First-principles data

| Formula | Space group | Method | Result |
|---|---|---|---|
| Y₂GeSi | P2₁/m | r2SCAN meta-GGA | unscreened free-electron (Drude) plasma energy 3.76 eV; minimum unscreened plasma energy over polarizations 1.92 eV; energy of the lowest plasmon mode 15.05 eV; solar energy absorption of an opaque layer 52 %; T_lum (film thickness 10 nm) 33 %; width of the photon-energy range with hyperbolic dispersion 0.45 eV |
| La2AuZn | Fm-3m | r2SCAN meta-GGA | unscreened free-electron (Drude) plasma energy 4.88 eV; energy of the lowest plasmon mode 9.92 eV; plasmonic quality factor −ε1/ε2 at 633 nm 0.22; solar energy absorption of an opaque layer 37 %; T_lum (film thickness 10 nm) 25 %; average interband dielectric loss factor ε″ over the 800–2500 nm band 28 |
| Mg8AgZn2 | C2/m | r2SCAN meta-GGA | unscreened free-electron (Drude) plasma energy 6.18 eV; minimum unscreened plasma energy over polarizations 5.82 eV; energy of the lowest plasmon mode 10.99 eV; plasmonic quality factor −ε1/ε2 at 633 nm 1.5; solar energy absorption of an opaque layer 18 %; T_lum (film thickness 10 nm) 17 % |
| HfNiIrSn | F4̄3m | r2SCAN meta-GGA | unscreened free-electron (Drude) plasma energy 4.08 eV; energy of the lowest plasmon mode 19.08 eV; solar energy absorption of an opaque layer 52 %; T_lum (film thickness 10 nm) 30 %; average interband dielectric loss factor ε″ over the 800–2500 nm band 18 |
| RuIrGe₂ | Pmc2₁ | r2SCAN meta-GGA | unscreened free-electron (Drude) plasma energy 2.88 eV; minimum unscreened plasma energy over polarizations 2.45 eV; energy of the lowest plasmon mode 21.43 eV; solar energy absorption of an opaque layer 53 %; T_lum (film thickness 10 nm) 25 %; width of the photon-energy range with hyperbolic dispersion 0.00 eV |
| Ta₃Au | P4/mmm | r2SCAN meta-GGA | unscreened free-electron (Drude) plasma energy 4.91 eV; energy of the lowest plasmon mode 20.16 eV; plasmonic quality factor −ε1/ε2 at 633 nm 0.31; solar energy absorption of an opaque layer 38 %; T_lum (film thickness 10 nm) 26 %; width of the photon-energy range with hyperbolic dispersion 0.00 eV |
| CaMn₂Si₂C | P4/mmm | r2SCAN meta-GGA | unscreened free-electron (Drude) plasma energy 2.66 eV; minimum unscreened plasma energy over polarizations 1.62 eV; energy of the lowest plasmon mode 16.55 eV; plasmonic quality factor −ε1/ε2 at 633 nm 0.05; solar energy absorption of an opaque layer 45 %; T_lum (film thickness 10 nm) 25 % |
| MnCoGa₂ | P4/mmm | r2SCAN meta-GGA | unscreened free-electron (Drude) plasma energy 3.18 eV; minimum unscreened plasma energy over polarizations 2.34 eV; energy of the lowest plasmon mode 16.05 eV; solar energy absorption of an opaque layer 45 %; T_lum (film thickness 10 nm) 19 %; width of the photon-energy range with hyperbolic dispersion 0.00 eV |
| YbRuRhGe₂ | I4̄m2 | r2SCAN meta-GGA | unscreened free-electron (Drude) plasma energy 3.66 eV; minimum unscreened plasma energy over polarizations 3.40 eV; energy of the lowest plasmon mode 14.88 eV; solar energy absorption of an opaque layer 48 %; T_lum (film thickness 10 nm) 29 %; width of the photon-energy range with hyperbolic dispersion 0.00 eV |
| Sc4Rh2Zn | R-3m | r2SCAN meta-GGA | unscreened free-electron (Drude) plasma energy 3.74 eV; minimum unscreened plasma energy over polarizations 3.60 eV; energy of the lowest plasmon mode 12.64 eV; plasmonic quality factor −ε1/ε2 at 633 nm 0.21; solar energy absorption of an opaque layer 47 %; T_lum (film thickness 10 nm) 38 % |
| La₂Ni₄AuSn₃ | P4̄m2 | r2SCAN meta-GGA | unscreened free-electron (Drude) plasma energy 3.82 eV; minimum unscreened plasma energy over polarizations 2.65 eV; energy of the lowest plasmon mode 12.92 eV; plasmonic quality factor −ε1/ε2 at 633 nm 0.32; solar energy absorption of an opaque layer 44 %; T_lum (film thickness 10 nm) 36 % |
| Ca4AgAu5 | P4/mmm | r2SCAN meta-GGA | unscreened free-electron (Drude) plasma energy 5.38 eV; minimum unscreened plasma energy over polarizations 4.72 eV; energy of the lowest plasmon mode 10.49 eV; plasmonic quality factor −ε1/ε2 at 633 nm 0.81; solar energy absorption of an opaque layer 33 %; T_lum (film thickness 10 nm) 43 % |
| Sr₂Ni₅Si₄ | C2/m | r2SCAN meta-GGA | unscreened free-electron (Drude) plasma energy 3.28 eV; minimum unscreened plasma energy over polarizations 1.87 eV; energy of the lowest plasmon mode 14.93 eV; plasmonic quality factor −ε1/ε2 at 633 nm 0.18; solar energy absorption of an opaque layer 45 %; T_lum (film thickness 10 nm) 37 % |
| TaAu₅ | P4/mmm | r2SCAN meta-GGA | unscreened free-electron (Drude) plasma energy 6.05 eV; minimum unscreened plasma energy over polarizations 5.06 eV; energy of the lowest plasmon mode 11.24 eV; plasmonic quality factor −ε1/ε2 at 633 nm 1.0; solar energy absorption of an opaque layer 31 %; T_lum (film thickness 10 nm) 36 % |
| Hf₂Ni₉Ge | P4/mmm | r2SCAN meta-GGA | unscreened free-electron (Drude) plasma energy 2.08 eV; minimum unscreened plasma energy over polarizations 1.60 eV; energy of the lowest plasmon mode 16.04 eV; plasmonic quality factor −ε1/ε2 at 633 nm 0.15; solar energy absorption of an opaque layer 39 %; T_lum (film thickness 10 nm) 17 % |
| La₂TiPt₃Si₄ | P4̄m2 | r2SCAN meta-GGA | unscreened free-electron (Drude) plasma energy 3.15 eV; minimum unscreened plasma energy over polarizations 1.01 eV; energy of the lowest plasmon mode 16.00 eV; solar energy absorption of an opaque layer 47 %; T_lum (film thickness 10 nm) 25 %; width of the photon-energy range with hyperbolic dispersion 0.00 eV |